## face-centered cubic aluminum
DFT (PBE) results
unit cell volume (4 atoms): 65.91 Å³
volume per atom: 16.48 Å³

## MgBiS$_2$Br (space group C2/m)
r2SCAN meta-GGA results
volume of the conventional unit cell (Z = 4): 481.6 Å³

## VNb2CN2 (space group P3m1)
DFT (PBEsol) results
cell volume: 60.07 Å³
number of atoms in the cell: 6
volume per atom: 10.01 Å³

## BiSeI (space group Pnma)
r2SCAN+rVV10 results
cell volume V (Z = 4): 396.4 Å³

## W$_3$MoS$_8$ (space group Imm2)
PET-MAD-S 1.6+D3(BJ) (machine-learned potential) results
volume of the unit cell: 430.0 Å³
number of formula units Z: 2
volume per atom: 17.92 Å³

## Hg$_2$Cu$_3$ (space group C2/m)
HSE06 hybrid DFT results
conventional cell volume (Z = 2): 157.1 Å³

## Hf$_2$N$_2$O (space group I4/mmm)
DFT (PBE) results
unit cell volume (10 atoms): 171.3 Å³

## TiSnS2Te2 (space group P3m1)
optPBE-vdW results
unit-cell volume (Z = 1): 159.6 Å³

## GeTiO3 (space group P4mm)
HSE06 hybrid DFT results
volume of the unit cell: 64.02 Å³
number of formula units Z: 1

## TcI$_2$Cl$_2$ (space group Immm)
r2SCAN+rVV10 results
unit-cell volume: 560.6 Å³
number of atoms in the cell: 20

## Y$_2$Fe$_3$Rh (space group R$\bar{3}$m)
r2SCAN meta-GGA results
conventional cell volume (hexagonal axes, Z = 3): 309.1 Å³

## Ca$_4$SeTe$_3$ (space group Cmmm)
DFT-LDA results
cell volume: 455.8 Å³
number of formula units Z: 2

## Co$_4$GaGe$_3$ (space group R3)
r2SCAN meta-GGA results
volume of the conventional unit cell (hexagonal axes, Z = 3): 293.8 Å³
volume per atom: 12.24 Å³

## Ge$_5$Si (space group Imm2)
DFT (PBEsol) results
unit cell volume: 269.3 Å³
number of atoms in the cell: 12
volume per atom: 22.44 Å³

## Zn(OH)2 (space group P21/c)
r2SCAN+rVV10 results
unit cell volume: 77.50 Å³
number of formula units Z: 2

## Rb3KSn2I12 (space group P1)
MACE-MPA-0 (machine-learned potential) results
volume of the conventional unit cell: 827.6 Å³
number of formula units Z: 1

## Ga$_3$P$_2$As (space group I$\bar{4}$m2)
SevenNet-l3i5 (machine-learned potential) results
volume of the unit cell: 260.2 Å³
number of atoms in the cell: 12

## KVCl$_3$ (space group P6$_3$/mmc)
HSE06 hybrid DFT results
remark: not the ground state
cell volume V: 263.9 Å³
number of formula units Z: 2
volume per atom: 26.39 Å³

## Ti$_2$CBr$_2$ (space group P$\bar{3}$m1)
r2SCAN+rVV10 results
unit cell volume: 85.65 Å³
number of atoms in the cell: 5
volume per atom: 17.13 Å³

## Mg10AlAs (space group Amm2)
MACE-MPA-0 (machine-learned potential) results
unit cell volume (Z = 2): 521.2 Å³

## Ta2W3Si10 (space group I4/mmm)
r2SCAN meta-GGA results
unit-cell volume (Z = 2): 414.6 Å³

## LaTaO4 (space group Cmc21)
DFT (PBE) results
unit cell volume (24 atoms): 337.4 Å³

## hcp chromium (space group P6$_3$/mmc)
RPBE results
cell volume V: 24.28 Å³
number of atoms in the cell: 2

## Ca6S5Te (space group C2/m)
PET-OMAD-S (machine-learned potential) results
unit cell volume: 570.0 Å³
number of atoms in the cell: 24
volume per atom: 23.75 Å³

## In2Ga2PSbAs2 (space group C2)
SevenNet-0+D3(BJ) (machine-learned potential) results
conventional cell volume: 417.6 Å³
number of atoms in the cell: 16

## RuCoBr$_6$ (space group P$\bar{3}$1m)
PBE+D3(BJ) results
unit-cell volume: 206.6 Å³
number of formula units Z: 1

## ScBeCCl (space group P63mc)
r2SCAN meta-GGA results
unit cell volume: 107.6 Å³
number of formula units Z: 2
volume per atom: 13.45 Å³

## ScSiTe$_3$ (space group P$\bar{3}$1m)
DFT-LDA results
unit cell volume: 285.7 Å³
number of atoms in the cell: 10

## 1T-titanium ditelluride
SCAN+rVV10 results
cell volume V: 81.56 Å³
number of atoms in the cell: 3
volume per atom: 27.19 Å³

## LiBeP (space group F$\bar{4}$3m)
DFT (PBEsol) results
unit cell volume: 151.7 Å³
number of atoms in the cell: 12

## YIn$_3$O$_6$ (space group Ia$\bar{3}$)
HSE06 hybrid DFT results
volume of the conventional unit cell: 1081 Å³
number of atoms in the cell: 80

## ZnSnPBi (space group Pmm2)
DFT (PBE) results
cell volume (4 atoms): 116.4 Å³
volume per atom: 29.11 Å³